Simulation summary

Zr4PtIn2Ga in I4/mmm
functional: SevenNet-l3i5 (machine-learned potential)
remark: doubtful: it relaxed to a cell whose proportions differ from the given one's by over 8%
volume of the conventional unit cell (32 atoms): 656.7 Å³
volume per atom: 20.52 Å³

hexagonal lithium hydride (LiH) in P6$_{3}$/mmc
functional: r²SCAN
volume of the conventional unit cell (Z = 2): 32.64 Å³

fayalite (Fe$_{2}$O$_{4}$Si)
functional: r2SCAN+rVV10
volume of the conventional unit cell (Z = 4): 300.4 Å³

orthorhombic GeSi$_{7}$ in Amm2
functional: GFN1-xTB (tight binding)
volume of the conventional unit cell: 356.2 Å³
number of formula units Z: 2

orthorhombic chromium silicide (CrSi$_{2}$) in Fddd
functional: SevenNet-0 (machine-learned potential)
volume of the conventional unit cell (24 atoms): 286.3 Å³

fluorite-type O$_{2}$Sn in Fm-3m
functional: PBEsol+D3(BJ)
volume of the conventional unit cell: 128.8 Å³
number of atoms in the cell: 12

rhombohedral CdMgO$_{6}$WZn in R3
functional: r²SCAN
volume of the conventional unit cell (hexagonal axes, Z = 3): 336.2 Å³

monoclinic manganese aluminum gallium boride (Mn$_{6}$Al$_{2}$GaB$_{6}$) in C2/m
functional: SevenNet-l3i5 (machine-learned potential)
volume of the conventional unit cell (Z = 2): 274.9 Å³
volume per atom: 9.163 Å³

hexagonal lithium bromide (LiBr) in P6$_{3}$/mmc
functional: r²SCAN
volume of the conventional unit cell (Z = 2): 82.08 Å³

trigonal Mo-Cr compound Mo$_{2}$Cr in P-3m1
functional: MACE-MPA-0 (machine-learned potential)
volume of the conventional unit cell: 43.52 Å³
number of atoms in the cell: 3

rhombohedral Ta-Nb-Co-Cu compound TaNbCo$_{3}$Cu in R3m
functional: HSE12s
volume of the conventional unit cell (hexagonal axes, 18 atoms): 229.9 Å³

AlCu2 in I4/mmm
functional: PBEsol
volume of the conventional unit cell (6 atoms): 73.57 Å³

A15 IrV$_{3}$
functional: BEEF-vdW
volume of the conventional unit cell (8 atoms): 109.6 Å³

delafossite CoO$_{2}$Pd in R-3m
functional: PBE
volume of the conventional unit cell (hexagonal axes, Z = 3): 126.4 Å³

orthorhombic lithium indium sulfide (LiInS$_{2}$) in Cmmm
functional: r²SCAN
volume of the conventional unit cell: 384.0 Å³
number of atoms in the cell: 16
volume per atom: 24.00 Å³

2H-SnS2 in P-3m1
functional: PBE+D3(BJ)
volume of the conventional unit cell (3 atoms): 67.68 Å³

trigonal C$_{3}$GeSi$_{3}$Sn$_{5}$ in P31m
functional: optPBE-vdW
volume of the conventional unit cell: 257.1 Å³
number of atoms in the cell: 12

ZrCuSiP in P4/nmm
functional: r2SCAN+rVV10
volume of the conventional unit cell: 120.8 Å³
number of formula units Z: 2

tetragonal bismuth titanium oxide (BiTiO$_{3}$) in P4mm
functional: PBEsol
volume of the conventional unit cell: 62.62 Å³
number of formula units Z: 1
volume per atom: 12.52 Å³

orthorhombic AlIn$_{2}$PSb$_{2}$ in Imm2
functional: PBEsol
volume of the conventional unit cell (12 atoms): 351.6 Å³

tetragonal scandium zirconium phosphide (ScZrP$_{2}$) in P4/mmm
functional: LDA
volume of the conventional unit cell (4 atoms): 70.39 Å³

orthorhombic Ga$_{4}$InSb$_{3}$Te$_{3}$ in Pmm2
functional: r²SCAN
volume of the conventional unit cell: 352.1 Å³
number of atoms in the cell: 11

tetragonal ClLiO$_{4}$ in I-42m
functional: HSEsol
volume of the conventional unit cell (12 atoms): 146.5 Å³

triclinic strontium lanthanum zirconium oxide (Sr$_{16}$LaZr$_{7}$O$_{32}$) in P-1
functional: r2SCAN0
volume of the conventional unit cell (Z = 1): 873.0 Å³
volume per atom: 15.59 Å³